First-principles data

Q: What does r2SCAN with spin–orbit coupling give for tetragonal SrCdBi2 (space group I4/mmm, No. 139) (remark: The undoped crystal's own electrons and holes change the coefficient by 10 μV/K or more up to 10²⁰ per cm³ at 300 K, up to 10²¹ at 600 K and up to 10²¹ at 900 K, and the second set's often at heavier doping and lower temperature too. Those values, of which some even have their sign reversed, hang on the overlap, and on giving electrons and holes the same relaxation time. r2SCAN can close a real gap. HSE06 gives these bands no gap)?
A: The intrinsic σ/τ at 300 K is 84 ×10¹⁸ per Ω m s, the intrinsic σ/τ at 600 K is 110 ×10¹⁸ per Ω m s and the intrinsic σ/τ at 900 K is 130 ×10¹⁸ per Ω m s.

Q: What does r2SCAN with spin–orbit coupling give for zinc blende aluminum antimonide?
A: The intrinsic σ/τ at 600 K is 3.7e-05 ×10¹⁸ per Ω m s and the intrinsic σ/τ at 900 K is 0.0045 ×10¹⁸ per Ω m s.

Q: What does r2SCAN with spin–orbit coupling give for triclinic FeP3 (space group P-1, No. 2) (remark: The undoped crystal's own electrons and holes change the coefficient by 10 μV/K or more up to 10¹⁸ per cm³ at 600 K and up to 10¹⁹ at 900 K, and the second set's often at heavier doping and lower temperature too. Those values, of which some even have their sign reversed, hang on the gap, and on giving electrons and holes the same relaxation time. r2SCAN usually makes a gap too narrow)?
A: The intrinsic σ/τ at 600 K is 0.0017 ×10¹⁸ per Ω m s and the intrinsic σ/τ at 900 K is 0.048 ×10¹⁸ per Ω m s.

Q: What does r2SCAN with spin–orbit coupling give for orthorhombic AuAsTe (space group Pca21, No. 29) (remark: The undoped crystal's own electrons and holes change the coefficient by 10 μV/K or more up to 10¹⁸ per cm³ at 600 K and up to 10¹⁹ at 900 K, and the second set's often at heavier doping and lower temperature too. Those values, of which some even have their sign reversed, hang on the gap, and on giving electrons and holes the same relaxation time. r2SCAN usually makes a gap too narrow. HSE06 gives these bands a gap of 0.72 eV)?
A: The conductivity-to-relaxation-time ratio (undoped, c direction, 300 K) is 0.00018 ×10¹⁸ per Ω m s, the conductivity-to-relaxation-time ratio (undoped, c direction, 600 K) is 0.076 ×10¹⁸ per Ω m s and the conductivity-to-relaxation-time ratio (undoped, c direction, 900 K) is 0.72 ×10¹⁸ per Ω m s.

Task: estimate the HSE06 with spin–orbit coupling result for orthorhombic Mg6Sn2Si (space group Immm, No. 71).
Answer: conductivity-to-relaxation-time ratio (undoped, c direction, 300 K) 0.0061 ×10¹⁸ per Ω m s, conductivity-to-relaxation-time ratio (undoped, c direction, 600 K) 0.41 ×10¹⁸ per Ω m s and conductivity-to-relaxation-time ratio (undoped, c direction, 900 K) 2.4 ×10¹⁸ per Ω m s

Task: estimate the HSE06 with spin–orbit coupling result for monoclinic RuSbS (space group P21/c, No. 14).
Answer: intrinsic σ/τ along the most conductive axis at 900 K 0.0015 ×10¹⁸ per Ω m s, undoped conductivity-to-relaxation-time ratio in the second most conductive principal direction at 900 K 0.0012 ×10¹⁸ per Ω m s and lowest principal conductivity over scattering time at 900 K without doping 0.00091 ×10¹⁸ per Ω m s

Task: estimate the HSE06 with spin–orbit coupling result for monoclinic Ag2HgSnTe3S (space group Cm, No. 8).
Answer: intrinsic σ/τ along the most conductive axis at 300 K 0.00019 ×10¹⁸ per Ω m s, intrinsic σ/τ along the most conductive axis at 600 K 0.037 ×10¹⁸ per Ω m s, intrinsic σ/τ along the most conductive axis at 900 K 0.30 ×10¹⁸ per Ω m s, undoped conductivity-to-relaxation-time ratio in the second most conductive principal direction at 300 K 0.00016 ×10¹⁸ per Ω m s, undoped conductivity-to-relaxation-time ratio in the second most conductive principal direction at 600 K 0.034 ×10¹⁸ per Ω m s and undoped conductivity-to-relaxation-time ratio in the second most conductive principal direction at 900 K 0.28 ×10¹⁸ per Ω m s

Task: estimate the r2SCAN with spin–orbit coupling result for monoclinic SrCaGaGeN (space group P21/m, No. 11) (remark: The undoped crystal's own electrons and holes change the coefficient by 10 μV/K or more up to 10¹⁸ per cm³ at 300 K, up to 10¹⁹ at 600 K and up to 10²⁰ at 900 K, and the second set's often at heavier doping and lower temperature too. Those values hang on the gap, and on giving electrons and holes the same relaxation time. r2SCAN usually makes a gap too narrow. HSE06 gives these bands a gap of 0.49 eV).
Answer: intrinsic σ/τ at 300 K 0.092 ×10¹⁸ per Ω m s, intrinsic σ/τ at 600 K 1.5 ×10¹⁸ per Ω m s and intrinsic σ/τ at 900 K 4.8 ×10¹⁸ per Ω m s

Q: What does r2SCAN with spin–orbit coupling give for rhombohedral NaNbN2 (space group R-3m, No. 166)?
A: The undoped electrical conductivity over relaxation time along the a axis at 600 K is 5.5e-05 ×10¹⁸ per Ω m s, the undoped electrical conductivity over relaxation time along the a axis at 900 K is 0.0074 ×10¹⁸ per Ω m s, the conductivity-to-relaxation-time ratio (undoped, c direction, 600 K) is 1e-05 ×10¹⁸ per Ω m s and the conductivity-to-relaxation-time ratio (undoped, c direction, 900 K) is 0.0018 ×10¹⁸ per Ω m s.

Q: What does HSE06 with spin–orbit coupling give for β-lead(IV) oxide?
A: The undoped electrical conductivity over relaxation time along the a axis at 300 K is 0.71 ×10¹⁸ per Ω m s, the undoped electrical conductivity over relaxation time along the a axis at 600 K is 3.0 ×10¹⁸ per Ω m s, the undoped electrical conductivity over relaxation time along the a axis at 900 K is 6.1 ×10¹⁸ per Ω m s, the conductivity-to-relaxation-time ratio (undoped, c direction, 300 K) is 0.85 ×10¹⁸ per Ω m s, the conductivity-to-relaxation-time ratio (undoped, c direction, 600 K) is 3.7 ×10¹⁸ per Ω m s and the conductivity-to-relaxation-time ratio (undoped, c direction, 900 K) is 7.5 ×10¹⁸ per Ω m s.

Q: What does r2SCAN with spin–orbit coupling give for Aurivillius-phase barium bismuth niobate?
A: The undoped electrical conductivity over relaxation time along the a axis at 900 K is 0.00015 ×10¹⁸ per Ω m s.

Task: estimate the HSE06 with spin–orbit coupling result for tetragonal Ga2AlSb3 (space group I-4m2, No. 119).
Answer: intrinsic σ/τ at 600 K 0.00044 ×10¹⁸ per Ω m s and intrinsic σ/τ at 900 K 0.022 ×10¹⁸ per Ω m s

Task: estimate the HSE06 with spin–orbit coupling result for monoclinic AuSn2As3 (space group Cc, No. 9).
Answer: intrinsic σ/τ at 300 K 8.7 ×10¹⁸ per Ω m s, intrinsic σ/τ at 600 K 14 ×10¹⁸ per Ω m s and intrinsic σ/τ at 900 K 20 ×10¹⁸ per Ω m s

Q: What does HSE06 with spin–orbit coupling give for tetragonal Ag3Hg2In3Te8 (space group P-4, No. 81)?
A: The intrinsic σ/τ at 300 K is 8.5e-05 ×10¹⁸ per Ω m s, the intrinsic σ/τ at 600 K is 0.025 ×10¹⁸ per Ω m s and the intrinsic σ/τ at 900 K is 0.21 ×10¹⁸ per Ω m s.

Q: What does HSE06 with spin–orbit coupling give for anti-K2NiF4-type Ba4Sb2O?
A: The intrinsic σ/τ at 600 K is 0.00033 ×10¹⁸ per Ω m s and the intrinsic σ/τ at 900 K is 0.012 ×10¹⁸ per Ω m s.

Task: estimate the r2SCAN with spin–orbit coupling result for tetragonal Mg2SnGeP4 (space group I-4, No. 82).
Answer: undoped electrical conductivity over relaxation time along the a axis at 900 K 0.00011 ×10¹⁸ per Ω m s and conductivity-to-relaxation-time ratio (undoped, c direction, 900 K) 0.00012 ×10¹⁸ per Ω m s